Simulation summary

| crystal | space group | method | remark | result |
|---|---|---|---|---|
| W2NbS4Te2 | Cm, No. 8 | r2SCAN+rVV10 | - | unit-cell volume (Z = 2) 378.0 Å³ |
| B11 TiAg | P4/nmm | DFT-r2SCAN | - | cell volume V 68.52 Å³; number of formula units Z 2 |
| cobalt gallate | Imma, No. 74 | PBE0 | - | volume of the unit cell (28 atoms) 286.4 Å³ |
| Lu3GeS2 | C2/c, No. 15 | DFT-r2SCAN | - | conventional cell volume (Z = 4) 504.3 Å³ |
| Pt-Pd-Pb compound PtPdPb4 | P4/mmm, No. 123 | PET-OMat-S (machine-learned potential) | - | volume of the unit cell 159.7 Å³; number of atoms in the cell 6 |
| Er9V4B (erbium vanadium boride) | Cmcm, No. 63 | DFT-PBE | - | volume of the unit cell (Z = 4) 1322 Å³; volume per atom 23.61 Å³ |
| RbNaTa2O6 | P4/mmm | DFT-r2SCAN | - | volume of the conventional unit cell 126.8 Å³; number of atoms in the cell 10; volume per atom 12.68 Å³ |
| TaNbN2 (tantalum niobium nitride) | C2, No. 5 | DFT-PBE | - | unit cell volume 277.1 Å³; number of atoms in the cell 24; volume per atom 11.55 Å³ |
| GaIn5N5As | P3m1, No. 156 | DFT-r2SCAN | - | unit cell volume 199.1 Å³; number of atoms in the cell 12; volume per atom 16.59 Å³ |
| Ba2SnTe3 (barium tin telluride) | Pnma, No. 62 | r2SCAN+rVV10 | - | cell volume (Z = 4) 942.5 Å³; volume per atom 39.27 Å³ |
| ZnPtAs2 | R3m | DFT-PBE | - | conventional cell volume (hexagonal axes) 271.6 Å³; number of atoms in the cell 12; volume per atom 22.63 Å³ |
| In-Zr-Ti compound In2ZrTi | P4mm, No. 99 | r2SCAN+rVV10 | - | unit cell volume 85.75 Å³; number of formula units Z 1 |
| Fe-Cd compound Fe3Cd | Cmmm, No. 65 | DFT-PBEsol | doubtful: a reported test of magnetic order or of stability may not show what is said of it | cell volume V 105.4 Å³; number of formula units Z 2 |
| BiK2SbO6 | R3, No. 146 | PBEsol+D3 | - | unit cell volume (hexagonal axes) 493.3 Å³; number of formula units Z 3 |
| Gd-123 (gadolinium barium copper oxide) | - | DFT-r2SCAN | - | unit cell volume (Z = 1) 173.7 Å³; volume per atom 13.36 Å³ |
| LiBiO2 | Ibam | DFT-HSE06 | - | conventional cell volume 466.6 Å³; number of formula units Z 8; volume per atom 14.58 Å³ |
| cubic CsSnCl3 | Pm-3m | DFT-PBEsol | - | volume of the conventional unit cell 168.7 Å³; number of formula units Z 1 |
| hexagonal gadolinium(III) oxide | P-3m1, No. 164 | DFT-PBEsol | - | cell volume (5 atoms) 69.38 Å³ |
| GdScAu2Ge2 (gadolinium scandium gold germanide) | P3m1, No. 156 | DFT-r2SCAN | - | unit cell volume 119.9 Å³; number of atoms in the cell 6 |
| PtO2F | C2221, No. 20 | HSE03+SOC | doubtful: it relaxed to a cell whose proportions differ from the given one's by over 8% | volume of the unit cell (16 atoms) 280.8 Å³ |
| NbRh | Pmma | PET-OMat-S (machine-learned potential) | - | unit-cell volume 192.3 Å³; number of atoms in the cell 12; volume per atom 16.02 Å³ |
| Nb-V-Pt compound Nb6VPt | Pm-3, No. 200 | vdW-DF-cx | - | cell volume 134.9 Å³; number of formula units Z 1; volume per atom 16.86 Å³ |
| Ir-Cu-Al compound IrCu2Al3 | Fmm2, No. 42 | DFT-PBE | - | cell volume 338.7 Å³; number of atoms in the cell 24 |
| Ca-Rh compound Ca8Rh | Fm-3m, No. 225 | mBEEF | - | unit cell volume (36 atoms) 1461 Å³ |
| VRuAs (vanadium ruthenium arsenide) | F-43m, No. 216 | MS2 | - | unit cell volume (12 atoms) 189.1 Å³; volume per atom 15.76 Å³ |
| hcp gold | - | MACE-MPA-0 (machine-learned potential) | - | conventional cell volume 36.18 Å³; number of atoms in the cell 2; volume per atom 18.09 Å³ |
| CaCu3Pt4O12 | Im-3 | DFT-PBE | - | unit cell volume 438.8 Å³; number of formula units Z 2; volume per atom 10.97 Å³ |
| Ti3Rh6FeCo2 | C2/m | GAM | not the ground state; doubtful: it relaxed to a cell whose proportions differ from the given one's by over 8% | cell volume (Z = 2) 336.4 Å³ |
| AlGa3As3Sb | Pmm2, No. 25 | DFT (LDA) | - | unit cell volume (8 atoms) 187.8 Å³ |
| aluminium antimonide | - | DFT-r2SCAN | - | unit-cell volume 235.7 Å³; number of atoms in the cell 8 |
| Mo-Cu compound Mo3Cu | Pm-3m, No. 221 | DFT-PBE | - | unit cell volume (4 atoms) 59.07 Å³ |
| indium(III) arsenate | C2/m, No. 12 | r2SCAN+rVV10 | - | unit cell volume 634.1 Å³; number of atoms in the cell 48; volume per atom 13.21 Å³ |